{"formula": "cubic InRh2Mg", "sg": "Fm-3m", "case": "Ag_Mg defect, 25% Ag substitution", "xc": "PBEsol+DMFT", "largest local d moment surviving at long times in the paramagnet [Bohr magnetons]": 0.072, "maximum equal-time d-shell moment [Bohr magnetons]": 1.109}
{"formula": "orthorhombic Co3Ru4Re", "sg": "Cmm2", "case": "under an applied pressure of 1.5 GPa", "xc": "PBEsol+DMFT", "largest local d moment surviving at long times in the paramagnet [Bohr magnetons]": 0.361, "maximum equal-time d-shell moment [Bohr magnetons]": 1.554, "m*/m_band": 1.412}
{"formula": "AgCo2GaF8", "sg": "Cmmm", "case": "Cd substituting for Ag, 1 in 4", "xc": "PBEsol+DMFT", "remark": "not the ground state", "largest local d moment surviving at long times in the paramagnet [Bohr magnetons]": 2.957, "maximum equal-time d-shell moment [Bohr magnetons]": 2.965}
{"formula": "CuCrSe2", "sg": "R3m", "xc": "PBEsol+DMFT", "largest local d moment surviving at long times in the paramagnet [Bohr magnetons]": 3.299, "maximum equal-time d-shell moment [Bohr magnetons]": 3.517}
{"formula": "Mo2IrCo5", "sg": "Amm2", "case": "+0.75% shear strain between [010] and [100]", "xc": "PBEsol+DMFT", "largest local d moment surviving at long times in the paramagnet [Bohr magnetons]": 0.373, "maximum equal-time d-shell moment [Bohr magnetons]": 1.773, "m*/m_band": 1.563}
{"formula": "C11b niobium disilicide", "sg": "I4/mmm", "case": "sheared by +2.25% between the [100] and [001] axes", "xc": "PBEsol+DMFT", "largest local d moment surviving at long times in the paramagnet [Bohr magnetons]": 0.053, "maximum equal-time d-shell moment [Bohr magnetons]": 1.720, "m*/m_band": 1.063}
{"formula": "RhGe2", "sg": "Fm-3m", "xc": "PBEsol+DMFT", "largest local d moment surviving at long times in the paramagnet [Bohr magnetons]": 0.000, "maximum equal-time d-shell moment [Bohr magnetons]": 1.152, "m*/m_band": 1.024}
{"formula": "orthorhombic Fe5HfB2", "sg": "Immm", "case": "V_Fe[0] defect (10-fold site), 24-site supercell", "xc": "PBEsol+DMFT", "largest local d moment surviving at long times in the paramagnet [Bohr magnetons]": 1.134, "maximum equal-time d-shell moment [Bohr magnetons]": 2.012}
{"formula": "tetragonal MgIr3V2", "sg": "P4/mmm", "xc": "PBEsol+DMFT", "largest local d moment surviving at long times in the paramagnet [Bohr magnetons]": 0.344, "maximum equal-time d-shell moment [Bohr magnetons]": 1.844, "m*/m_band": 1.274}
{"formula": "cubic Fe15Mn", "sg": "Pm-3m", "case": "V_Fe[0] defect (site 2 of 4), 32-site supercell", "xc": "PBEsol+DMFT", "largest local d moment surviving at long times in the paramagnet [Bohr magnetons]": 2.937, "maximum equal-time d-shell moment [Bohr magnetons]": 3.285}
{"formula": "Ta4FeIr3", "sg": "I4/mmm", "case": "on the lattice of Hf4FeIr3", "xc": "PBEsol+DMFT", "largest local d moment surviving at long times in the paramagnet [Bohr magnetons]": 1.907, "maximum equal-time d-shell moment [Bohr magnetons]": 2.294}
{"formula": "monoclinic SnCoHf2", "sg": "P21/m", "xc": "PBEsol+DMFT", "largest local d moment surviving at long times in the paramagnet [Bohr magnetons]": 0.094, "maximum equal-time d-shell moment [Bohr magnetons]": 1.439, "m*/m_band": 1.084}
{"formula": "orthorhombic Ti2NbZr3Ge4", "sg": "Amm2", "case": "+1.6% (100) biaxial strain, out-of-plane dimension fixed", "xc": "PBEsol+DMFT", "largest local d moment surviving at long times in the paramagnet [Bohr magnetons]": 0.304, "maximum equal-time d-shell moment [Bohr magnetons]": 1.751, "m*/m_band": 1.160}
{"formula": "Mn2Fe3Rh2Ni3", "sg": "P4/mmm", "xc": "PBEsol+DMFT", "largest local d moment surviving at long times in the paramagnet [Bohr magnetons]": 2.274, "maximum equal-time d-shell moment [Bohr magnetons]": 2.879}
{"formula": "Ni8Al2P", "sg": "Immm", "xc": "PBEsol+DMFT", "largest local d moment surviving at long times in the paramagnet [Bohr magnetons]": 0.107, "maximum equal-time d-shell moment [Bohr magnetons]": 1.005, "m*/m_band": 1.420}
{"formula": "orthorhombic FeZrH", "sg": "Pmma", "xc": "PBEsol+DMFT", "largest local d moment surviving at long times in the paramagnet [Bohr magnetons]": 0.771, "maximum equal-time d-shell moment [Bohr magnetons]": 1.807, "m*/m_band": 2.189}
{"formula": "BaZrPd2Sb2", "sg": "P-3m1", "case": "+3% biaxial strain in the (0001) plane, other dimensions held", "xc": "PBEsol+DMFT", "largest local d moment surviving at long times in the paramagnet [Bohr magnetons]": 0.007, "maximum equal-time d-shell moment [Bohr magnetons]": 0.688, "m*/m_band": 1.007}
{"formula": "cubic CoBa2PO6", "sg": "Fm-3m", "xc": "PBEsol+DMFT", "largest local d moment surviving at long times in the paramagnet [Bohr magnetons]": 3.785, "maximum equal-time d-shell moment [Bohr magnetons]": 3.810}
{"formula": "PtTiGeSi", "sg": "P4mm", "xc": "PBEsol+DMFT", "largest local d moment surviving at long times in the paramagnet [Bohr magnetons]": 0.169, "maximum equal-time d-shell moment [Bohr magnetons]": 1.634, "m*/m_band": 1.113}
{"formula": "full-Heusler GaCo2Zr", "case": "+1% isotropic strain within the (001) plane", "xc": "PBEsol+DMFT", "largest local d moment surviving at long times in the paramagnet [Bohr magnetons]": 0.407, "maximum equal-time d-shell moment [Bohr magnetons]": 1.445, "m*/m_band": 1.785}
{"formula": "triclinic CrTi3Zr2N6", "sg": "P-1", "xc": "PBEsol+DMFT", "largest local d moment surviving at long times in the paramagnet [Bohr magnetons]": 2.098, "maximum equal-time d-shell moment [Bohr magnetons]": 2.566}
{"formula": "triclinic Cu4Co2Al", "sg": "P1", "xc": "PBEsol+DMFT", "largest local d moment surviving at long times in the paramagnet [Bohr magnetons]": 0.727, "maximum equal-time d-shell moment [Bohr magnetons]": 1.529, "m*/m_band": 2.068}
{"formula": "tetragonal CrRb2F5", "sg": "P4/mmm", "xc": "PBEsol+DMFT", "largest local d moment surviving at long times in the paramagnet [Bohr magnetons]": 2.925, "maximum equal-time d-shell moment [Bohr magnetons]": 3.008}
{"formula": "rhombohedral GaAu2RhSc4", "sg": "R-3m", "xc": "PBEsol+DMFT", "largest local d moment surviving at long times in the paramagnet [Bohr magnetons]": 0.030, "maximum equal-time d-shell moment [Bohr magnetons]": 1.177, "m*/m_band": 1.009}